Simulation summary

Within MACE-MPA-0 (machine-learned potential), tetragonal CuLaOS [P4/nmm, #129] is found to have a volume of the conventional unit cell (Z = 2) of 136.7 Å³.
LiMnPO [Pmma] was studied in MACE-MPA-0 (machine-learned potential), where its volume of the conventional unit cell equals 118.2 Å³, its number of formula units Z equals 2 and its volume per atom equals 14.78 Å³.
HfTiPd2Ge4 [P4mm] was studied in r²SCAN+SOC, where its volume of the conventional unit cell (8 atoms) equals 131.0 Å³.
Within r²SCAN+rVV10, rhombohedral ordered Mg0.25Hg0.75Br2 [R-3m, #166] is found to have a volume of the conventional unit cell (hexagonal axes) of 1039 Å³ and a number of atoms in the cell of 36.
rock-salt SnAs [Fm-3m] was studied in DFT (LDA), where its volume of the conventional unit cell equals 181.9 Å³ and its number of atoms in the cell equals 8.
Within SevenNet-l3i5 (machine-learned potential), m-ZrO2 is found to have a volume of the conventional unit cell (Z = 4) of 146.8 Å³.
trigonal Pb3Zr3C4Ge2 [P3m1, #156] was studied in rev-vdW-DF2, where its volume of the conventional unit cell (12 atoms) equals 245.4 Å³.
hcp Ir [P63/mmc] was studied in DFT (LDA), where its volume of the conventional unit cell equals 28.08 Å³, its number of atoms in the cell equals 2 and its volume per atom equals 14.04 Å³.
Within MACE-MPA-0 (machine-learned potential), orthorhombic W3B4 [Immm, #71] is found to have a volume of the conventional unit cell of 135.7 Å³, a number of atoms in the cell of 14 and a volume per atom of 9.690 Å³.
Within DFT (r2SCAN), Ca6Ag3Sn5 [Cm] is found to have a volume of the conventional unit cell (28 atoms) of 772.8 Å³.
tetragonal SnCuAu [I4/mmm, #139] was studied in PET-MAD-S 1.6 (machine-learned potential), where its volume of the conventional unit cell (12 atoms) equals 218.2 Å³ and its volume per atom equals 18.18 Å³.
Within DFT (r2SCAN), orthorhombic Ti2WHfSi4 [Pmm2, #25] is found to have a volume of the conventional unit cell of 124.6 Å³ and a number of atoms in the cell of 8.
Within DFT (r2SCAN), tetragonal In5Ni2Ca3 [P4/mbm, #127] is found to have a volume of the conventional unit cell (Z = 2) of 451.4 Å³.
Within HSE06+D3, monoclinic Ga3InTe3S [Cm, #8] is found to have a volume of the conventional unit cell of 479.1 Å³, a number of formula units Z of 2 and a volume per atom of 29.95 Å³.
Within DFT-PBEsol, monoclinic HfCrAgS4 [P2/m, #10] is found to have a volume of the conventional unit cell of 135.0 Å³ and a number of atoms in the cell of 7.
Within LAK, tetragonal InSc2CSn [P4/mmm, #123] is found to have a volume of the conventional unit cell (5 atoms) of 98.27 Å³.